When Al4GaN2As3 (I-4m2, tetragonal) is calculated with r2SCAN+D3(BJ), the unit-cell volume (20 atoms) is 339.1 Å³.